Simulation summary

Crystal & Space group & Case & Functional & Result & experiment \\
\hline
ZrBeC & P63/mmc & - & r2SCAN meta-GGA & density 5.99 g cm⁻³; energy above the convex hull of competing phases 71 meV atom⁻¹; crystal binding energy relative to isolated atoms 6.34 eV/atom; electronic DOS g(E$_F$) 0.11 per eV per atom & - \\
LiBaInP₂ & P3m1 & - & GGA-PBE & density 4.23 g cm⁻³; crystal binding energy relative to isolated atoms 3.30 eV/atom & - \\
hexagonal Co$_{11}$Dy$_3$B$_4$ & P6/mmm, #191 & - & GGA-PBE & density 9.20 g cm⁻³; energy above the convex hull of competing phases 3 meV atom⁻¹; electronic DOS g(E$_F$) 1.04 per eV per atom & - \\
hexagonal InCu$_3$PtTm & P6$_3$/mmc, #194 & - & r2SCAN meta-GGA & density 11.14 g cm⁻³; electronic DOS g(E$_F$) 0.383 per eV per atom & - \\
rhombohedral CsICl$_2$ & R$\bar{3}$m, #166 & - & r2SCAN+rVV10 & density 4.01 g cm⁻³; crystal binding energy relative to isolated atoms 2.60 eV/atom & density = 3.86 g/cm³ \\
MgRhPdSb & F-43m & no spin & r2SCAN meta-GGA & density 9.03 g cm⁻³; crystal binding energy relative to isolated atoms 3.97 eV/atom; electronic DOS g(E$_F$) 0.60 per eV per atom & - \\
Ag2MnTeO6 & P-31c & - & GGA-PBE & density 6.21 g cm⁻³; energy above the convex hull of competing phases -19 meV atom⁻¹; crystal binding energy relative to isolated atoms 3.92 eV/atom & - \\
L12 InZr$_3$ & - & - & GGA-PBE & density 7.22 g cm⁻³; energy above the convex hull of competing phases -60 meV atom⁻¹; crystal binding energy relative to isolated atoms 5.48 eV/atom; electronic DOS g(E$_F$) 0.72 per eV per atom & - \\